Fr2PBr5 (space group I4mm) by PET-MAD-S 1.6 (machine-learned potential) => cell volume V 622.2 Å³, number of atoms in the cell 16
CrB-type calcium monosilicide by SevenNet-0 (machine-learned potential) => volume of the conventional unit cell (8 atoms) 189.7 Å³, volume per atom 23.71 Å³
LaCo$_3$Si$_2$ (space group P6/mmm) by WC => cell volume V 84.51 Å³, number of formula units Z 1
CuP$_3$ (space group Im-3) by r²SCAN => unit cell volume (32 atoms) 526.7 Å³
CaHfAsBr (space group Pmm2) by GGA-PBEsol => volume of the conventional unit cell 89.49 Å³, number of formula units Z 1
Co5Al (space group Cmmm) by MACE-MPA-0 (machine-learned potential) => volume of the unit cell 135.5 Å³, number of atoms in the cell 12, volume per atom 11.29 Å³
boron nitride (BN) (space group P-6m2) by vdW-DF-cx => unit cell volume 34.34 Å³, number of formula units Z 2
Ag2Ga2STe3 (space group C2) by OFR2 => volume of the conventional unit cell (16 atoms) 438.1 Å³
NbMo (space group Pm-3m) by PBE+D2 => unit cell volume 33.63 Å³, number of atoms in the cell 2
AgInSn (space group C2/m) by PET-OMat-S (machine-learned potential) (remark: doubtful: it relaxed to a cell whose proportions differ from the given one's by over 8%) => volume of the conventional unit cell 308.1 Å³, number of formula units Z 4
AgS2 (space group Pa-3) by GGA-PBE => volume of the conventional unit cell (12 atoms) 243.4 Å³
Zr$_4$AgAl$_3$ (space group Pmmm) by PET-OMAD-S (machine-learned potential) => volume of the conventional unit cell (8 atoms) 150.9 Å³
LaInSeTe (space group R3m) by BLYP => volume of the conventional unit cell (hexagonal axes) 459.3 Å³, number of atoms in the cell 12, volume per atom 38.28 Å³
ordered Ga$_{0.875}$Al$_{0.125}$As$_{0.25}$Sb$_{0.75}$ (space group Pm) by r²SCAN => conventional cell volume (16 atoms) 437.4 Å³
BaCdOS (space group Pnma) by r²SCAN => cell volume 390.9 Å³, number of formula units Z 4
Ra$_2$CeO$_4$ (space group Pbam) by r²SCAN => cell volume V (Z = 2) 276.2 Å³
CdCuO$_2$ (space group R3m) by GGA-PBE => conventional cell volume (hexagonal axes, 12 atoms) 170.7 Å³, volume per atom 14.23 Å³
KAg$_2$CoO$_3$ (space group Pnma) by PBE+U => unit cell volume (28 atoms) 520.2 Å³
Pu(NO2)3 (space group R3m) by r²SCAN => conventional cell volume (hexagonal axes) 376.2 Å³, number of formula units Z 3
Cs$_2$CaSe$_2$ (space group Ibam) by r2SCAN+rVV10 => conventional cell volume 821.0 Å³, number of formula units Z 4
Ag3In4Sn (space group Pm) by MACE-MPA-0 (machine-learned potential) => unit cell volume 189.0 Å³, number of formula units Z 1, volume per atom 23.62 Å³
Ta$_2$Al (space group P-62m) by r²SCAN => cell volume V (6 atoms) 104.0 Å³, volume per atom 17.34 Å³
CoSn-type NiIn by GGA-PBEsol => cell volume 100.7 Å³, number of atoms in the cell 6
VMo$_2$ (space group I4/mmm) by GGA-PBEsol => cell volume V 86.82 Å³, number of atoms in the cell 6
CuCd2InSe4 (space group I-42m) by r2SCAN+rVV10 => volume of the unit cell (16 atoms) 419.7 Å³, volume per atom 26.23 Å³
BaSrI4 (space group R-3m) by r²SCAN => cell volume (hexagonal axes, 18 atoms) 821.6 Å³
Ca$_2$Mg$_3$FeAs$_4$ (space group P3m1) by r²SCAN => cell volume V 225.2 Å³, number of atoms in the cell 10
CoB (space group P63/mmc) by r²SCAN => unit cell volume 32.01 Å³, number of atoms in the cell 4, volume per atom 8.002 Å³
ordered Sc$_{0.5}$In$_{0.25}$Al$_{0.25}$N (space group R-3m) by PET-OMat-S+D3(BJ) (machine-learned potential) => unit-cell volume (hexagonal axes) 260.3 Å³, number of atoms in the cell 24
covellite copper(II) sulfide by rVV10 => volume of the conventional unit cell 210.8 Å³, number of formula units Z 6
Sr$_5$Sn$_2$As$_6$ (space group Pbam) by r2SCAN+rVV10 => unit cell volume 748.5 Å³, number of atoms in the cell 26
ordered NiSn$_{0.25}$Si$_{0.75}$ (space group Cmm2) by r²SCAN => unit cell volume (16 atoms) 203.2 Å³